DFT results

Formula	Space group	Method	Result	expt.
AgNbO6Te	P-31c	r2SCAN	dE_g/dP -83.2 meV/GPa; theoretical derivative of the band gap with respect to ln V 4.77 eV; theoretical volume deformation potential of the minimum direct band gap 4.41 eV; bulk modulus 57.4 GPa	-
NaNb3Te4O16	P21/m	r2SCAN	dE_g/dP -36.6 meV/GPa; theoretical derivative of the band gap with respect to ln V 1.98 eV; theoretical volume deformation potential of the minimum direct band gap 1.73 eV; bulk modulus 54.0 GPa	-
cubic O7P2Ti	Pa-3	r2SCAN	dE_g/dP 47.4 meV/GPa; theoretical derivative of the band gap with respect to ln V -6.57 eV; theoretical volume deformation potential of the minimum direct band gap -6.36 eV; bulk modulus 139 GPa	-
Cr5KSe8	C2/m	r2SCAN	dE_g/dP -43.1 meV/GPa; theoretical derivative of the band gap with respect to ln V 2.14 eV; theoretical volume deformation potential of the minimum direct band gap 1.01 eV; volume scaling exponent of the magnetic moment 0.39; bulk modulus 49.7 GPa	-
SrSO4	I41/a	r2SCAN	dE_g/dP 93.6 meV/GPa; theoretical derivative of the band gap with respect to ln V -7.59 eV; theoretical volume deformation potential of the minimum direct band gap -7.87 eV; bulk modulus 81.1 GPa	SrSO4 (celestite, Pnma): bulk modulus 82.5 GPa
chalcopyrite N2NaP	I-42d	r2SCAN	dE_g/dP 14.4 meV/GPa; theoretical derivative of the band gap with respect to ln V -2.02 eV; theoretical volume deformation potential of the minimum direct band gap -3.38 eV; bulk modulus 141 GPa	-
C4H9NOS2	P-1	r2SCAN+rVV10	dE_g/dP -64.2 meV/GPa; theoretical derivative of the band gap with respect to ln V 0.78 eV; theoretical volume deformation potential of the minimum direct band gap 1.62 eV; bulk modulus 12.2 GPa	-
Sr2Cu2S3	C2/m	r2SCAN	dE_g/dP -83.6 meV/GPa; theoretical derivative of the band gap with respect to ln V 2.68 eV; theoretical volume deformation potential of the minimum direct band gap -1.26 eV; bulk modulus 32.1 GPa	-
LaOS	Cmce	r2SCAN	dE_g/dP 7.4 meV/GPa; theoretical derivative of the band gap with respect to ln V -0.69 eV; theoretical volume deformation potential of the minimum direct band gap -1.16 eV; bulk modulus 92.5 GPa	-
As2MnSe4	C2/m	r2SCAN+rVV10	dE_g/dP -2.6 meV/GPa; theoretical derivative of the band gap with respect to ln V 0.07 eV; theoretical volume deformation potential of the minimum direct band gap -2.69 eV; volume scaling exponent of the magnetic moment 0.04; bulk modulus 25.3 GPa	-
NiO6PdY2	P2_1/c	r2SCAN+U	dE_g/dP 4.7 meV/GPa; theoretical derivative of the band gap with respect to ln V -0.88 eV; theoretical volume deformation potential of the minimum direct band gap -1.62 eV; volume scaling exponent of the magnetic moment 0.12; bulk modulus 186 GPa	-
KGeTaS5	P-1	r2SCAN	dE_g/dP -108 meV/GPa; theoretical derivative of the band gap with respect to ln V 1.67 eV; theoretical volume deformation potential of the minimum direct band gap 1.73 eV; bulk modulus 15.4 GPa	-